| Formula | Space group | Case | Method | Result |
|---|---|---|---|---|
| Fe2CoNi | P4/mmm, tetragonal | - | G0W0 from PBEsol | G0W0/PBEsol hot-electron lifetime at 2 eV 2.1 fs; PBEsol+G₀W₀ inelastic mean free path (IMFP) of 2 eV electrons 1.4 nm; PBEsol+G₀W₀ inelastic mean free path (IMFP) of 5 eV electrons 1.1 nm; hole lifetime at 2 eV (G0W0 on PBEsol) 3.2 fs; hole IMFP at 2 eV from PBEsol-based G0W0 0.5 nm; majority-to-minority electron IMFP ratio λ↑/λ↓ at 2 eV from G₀W₀ with a PBEsol starting point 23.9 |
| PdAsSe | P2_13, cubic | start: PBEsol | G0W0 from PBEsol | G0W0/PBEsol hot-electron lifetime at 2 eV 5.7 fs; PBEsol+G₀W₀ inelastic mean free path (IMFP) of 2 eV electrons 2.1 nm; hole lifetime at 2 eV (G0W0 on PBEsol) 8.7 fs; hole IMFP at 2 eV from PBEsol-based G0W0 2.4 nm |